DFT results

r2SCAN+rVV10 predicts that Ag8Cd4Si4Te7Se8S in P1 has a magnetic moment of 0.00 μ_B/atom.
HSE06 hybrid DFT gives FeMn3Pt3 in P1 a magnetic moment of 0.00 μ_B/atom.
r2SCAN meta-GGA gives Al2MgGeC3 in Pnma, No. 62 a magnetic moment of 0.00 μ_B/atom.
r2SCAN meta-GGA gives CuAgO in Cmme, No. 67 a magnetic moment of 0.00 μ_B/atom.
r2SCAN meta-GGA gives MgAl2Ti5N9H2 in R3m a magnetic moment of 0.02 μ_B/atom.
rev-vdW-DF2 gives body-centered cubic V a magnetic moment of 0.00 μ_B/atom.
PBEsol+SOC gives CeK3As2S8 in P2_1/c, No. 14 (using the K3CeP2S8 cell parameters) a magnetic moment of 0.07 μ_B/atom.
r2SCAN+rVV10 gives Ba6Pd2As in C2/m a magnetic moment of 0.07 μ_B/atom.
r2SCAN+rVV10 predicts that ThTe in Pm-3m, No. 221 has a magnetic moment of 0.00 μ_B/atom.
r2SCAN meta-GGA predicts that CuGdRaS3 in Cmcm, No. 63 has a magnetic moment of 0.00 μ_B/atom.
r2SCAN+rVV10 gives LaCCl in C2/m, No. 12 a magnetic moment of 0.00 μ_B/atom.
r2SCAN meta-GGA gives In4NiSc5 in P4/mmm, No. 123 a magnetic moment of 0.05 μ_B/atom.
r2SCAN meta-GGA predicts that InPd2U2 in P4/mbm, No. 127 has a magnetic moment of 0.00 μ_B/atom.
r2SCAN+rVV10 predicts that SnTiO4 in I4_1md, No. 109 has a magnetic moment of 0.00 μ_B/atom.
r2SCAN+U predicts that MgCuGeO4 in Imma, No. 74 has a magnetic moment of 0.00 μ_B/atom.
r2SCAN meta-GGA gives VMoTiO6 in P-31c, No. 163 a magnetic moment of 0.33 μ_B/atom.